Simulation summary

According to DFT-r2SCAN, Ba2MgPoO6 [Fm-3m] has a density of states effective mass for electrons of 0.29 m0, a N_C (300 K) of 3.9e+18 cm⁻³, an energy separation between the two lowest conduction bands of 4.51 eV, an effective mass of holes of 2.1 m0, a hole DOS mass m_dh of 6.8 m0 and an effective valence band density of states (300 K) of 4.5e+20 cm⁻³.
At the r²SCAN+rVV10 level, C16H14O2 [P2_1, no. 4] shows a density of states effective mass for electrons of 6.0 m0, a N_C (300 K) of 3.6e+20 cm⁻³, an energy separation between the two lowest conduction bands of 0.00 eV, an effective mass of holes of 17 m0, a hole DOS mass m_dh of 13 m0 and an effective valence band density of states (300 K) of 1.1e+21 cm⁻³.
According to r²SCAN+U, KFeIrO6 [C2, no. 5] has a density of states effective mass for electrons of 11 m0, a N_C (300 K) of 9.7e+20 cm⁻³, a splitting between the lowest CB and the next like-spin CB of 0.01 eV, an effective mass of holes of 7.3 m0, a hole DOS mass m_dh of 7.2 m0 and an effective valence band density of states (300 K) of 4.9e+20 cm⁻³.
According to r²SCAN+rVV10, KMgInAs2 [C2/m, no. 12] has a density of states effective mass for electrons of 0.16 m0, a N_C (300 K) of 1.7e+18 cm⁻³, an energy separation between the two lowest conduction bands of 1.14 eV, an effective mass of holes of 0.83 m0, a hole DOS mass m_dh of 2.5 m0 and an effective valence band density of states (300 K) of 9.7e+19 cm⁻³.
According to r²SCAN+rVV10, C8H11Cl2NPtSe [P-1, no. 2] has a density of states effective mass for electrons of 3.7 m0, a N_C (300 K) of 1.8e+20 cm⁻³, an energy separation between the two lowest conduction bands of 0.16 eV, a hole DOS mass m_dh of 17 m0, an effective valence band density of states (300 K) of 1.7e+21 cm⁻³ and an energy separation between the two highest valence bands of 0.21 eV.
At the DFT-r2SCAN level, K2PdBrF3 [Amm2, no. 38] shows a density of states effective mass for electrons of 2.3 m0, a N_C (300 K) of 8.6e+19 cm⁻³, an energy separation between the two lowest conduction bands of 3.53 eV, an effective mass of holes of 1.8 m0, a hole DOS mass m_dh of 6.7 m0 and an effective valence band density of states (300 K) of 4.4e+20 cm⁻³.
According to DFT-r2SCAN, Sr10Mg5WMo4O30 [P-1, no. 2] has a density of states effective mass for electrons of 3.3 m0, a N_C (300 K) of 1.5e+20 cm⁻³, an energy separation between the two lowest conduction bands of 0.08 eV, an effective mass of holes of 2.7 m0, a hole DOS mass m_dh of 8.3 m0 and an effective valence band density of states (300 K) of 6e+20 cm⁻³.
At the r²SCAN+rVV10 level, ZrBrCl2 [Amm2, no. 38] shows a density of states effective mass for electrons of 2.8 m0, a N_C (300 K) of 1.2e+20 cm⁻³, an energy separation between the two lowest conduction bands of 0.15 eV, an effective mass of holes of 0.24 m0, a hole DOS mass m_dh of 4.5 m0 and an effective valence band density of states (300 K) of 2.4e+20 cm⁻³.
At the DFT-r2SCAN level, K2PtC2 [P-3m1, no. 164] shows a density of states effective mass for electrons of 0.86 m0, a N_C (300 K) of 2e+19 cm⁻³, an energy separation between the two lowest conduction bands of 1.13 eV, an effective mass of holes of 0.49 m0, a hole DOS mass m_dh of 7.1 m0 and an effective valence band density of states (300 K) of 4.7e+20 cm⁻³.
According to DFT-r2SCAN, Yb2Te2S2O13 [P-1] has a density of states effective mass for electrons of 20 m0, a N_C (300 K) of 2.2e+21 cm⁻³, a splitting between the lowest CB and the next like-spin CB of 0.09 eV, an effective mass of holes of 36 m0, a hole DOS mass m_dh of 16 m0 and an effective valence band density of states (300 K) of 1.7e+21 cm⁻³.
According to DFT-r2SCAN, lithium fluoride has a density of states effective mass for electrons of 0.89 m0, a N_C (300 K) of 2.1e+19 cm⁻³, an effective mass of holes of 3.5 m0, a hole DOS mass m_dh of 19 m0, an effective valence band density of states (300 K) of 2.1e+21 cm⁻³ and an energy separation between the two highest valence bands of 0.00 eV.
According to r²SCAN+rVV10, BaIn2Te2Se2 [Cccm, no. 66] has a density of states effective mass for electrons of 0.66 m0, a N_C (300 K) of 1.3e+19 cm⁻³, an energy separation between the two lowest conduction bands of 0.64 eV, an effective mass of holes of 0.88 m0, a hole DOS mass m_dh of 1.8 m0 and an effective valence band density of states (300 K) of 5.8e+19 cm⁻³.